DFT results

[HISS+SOC] ordered Nb2Se1.5S1.5 (space group Pm, No. 6): unit cell volume (10 atoms) = 189.7 Å³
[r2SCAN] NiSc4Si8 (space group Pmm2, No. 25): cell volume (13 atoms) = 211.0 Å³, volume per atom = 16.23 Å³
[PBE+D3(BJ)] PtTaTe4 (space group C2/m, No. 12): volume of the conventional unit cell = 313.2 Å³, number of atoms in the cell = 12, volume per atom = 26.10 Å³
[r2SCAN] Zn2RuPa (space group P2_1/m, No. 11): unit-cell volume = 141.0 Å³, number of formula units Z = 2
[r2SCAN] Ba2ReO5 (space group Pnma): unit cell volume = 487.0 Å³, number of atoms in the cell = 32
[r2SCAN+rVV10] Cu2O3 (space group Fdd2): unit cell volume (40 atoms) = 384.5 Å³
[PBE0] CuBaF4 (space group P4/mbm, No. 127): unit-cell volume = 198.0 Å³, number of atoms in the cell = 12
[rev-vdW-DF2] AlGa3B2N6 (space group Cm, No. 8): volume of the conventional unit cell = 309.9 Å³, number of formula units Z = 2, volume per atom = 12.91 Å³
[r2SCAN+rVV10] IrNa4O4 (space group I4/m, No. 87): cell volume = 233.1 Å³, number of formula units Z = 2
[r2SCAN] CdPbSSe (space group P3m1, No. 156): cell volume V = 100.1 Å³, number of atoms in the cell = 4
[r2SCAN] Np2NiLiS5 (space group Cmc2_1, No. 36): volume of the unit cell = 694.1 Å³, number of formula units Z = 4, volume per atom = 19.28 Å³
[PBE] TaZrCSi (space group P4/mmm, No. 123): conventional cell volume (4 atoms) = 60.51 Å³